{"compound": "Pt2Si on InGaP2(110)", "method": "r²SCAN with HSE06 band edges", "remark": "this method failed a lab check: a barrier's change between two contacts on one III–V crystal; this method failed a lab check: a barrier's change between two nitrides or other such compounds on Si or Ge", "n-type Schottky barrier [eV]": 0.97, "p-type Schottky barrier [eV]": 0.76}
{"compound": "GaScNa2Cs4F12", "space_group": "R-3m", "method": "DFT-r2SCAN", "Ga–F nearest-neighbor distance [angstrom]": 1.91, "Sc–F nearest-neighbor distance [angstrom]": 2.02, "Na–F nearest-neighbor distance [angstrom]": 2.23, "Cs–F nearest-neighbor distance [angstrom]": 3.11}
{"compound": "Mg4NiGa", "space_group": "I4/mcm", "method": "DFT-r2SCAN", "density of states at the Fermi level [per eV per atom]": 0.37}
{"compound": "TaTi2C2", "space_group": "P-3m1", "method": "DFT-PBEsol", "bulk modulus K [GPa]": 190}
{"compound": "Cr4MgSe8", "space_group": "F-43m", "system": "for T = 600 K", "method": "DFT-r2SCAN", "cutoff frequency for 50% of the phonon heat transport [cm^-1]": 32, "cutoff frequency for 90% of the phonon heat transport [cm^-1]": 84}
{"compound": "MnCrP2O8", "space_group": "P2_1/m", "method": "r²SCAN+U", "modulus of elasticity in shear [GPa]": 50.9, "tensile modulus [GPa]": 125, "Poisson's ratio ν": 0.22, "density ρ [g/cm³]": 3.74, "bulk modulus under hydrostatic loading [GPa]": 74.7, "universal anisotropy": 1.7}
{"compound": "K2CdPH", "space_group": "P21/m", "method": "DFT-r2SCAN", "Bader partial charge averaged over K sites [e]": 0.77, "Bader partial charge averaged over Cd sites [e]": 0.47, "Bader partial charge averaged over P sites [e]": -1.40, "Bader partial charge averaged over H sites [e]": -0.61}
{"compound": "AlRuNiMn", "space_group": "F-43m", "method": "DFT-r2SCAN", "reflectance trough wavelength [nm]": 430, "reflectivity at the dip wavelength [%]": 46}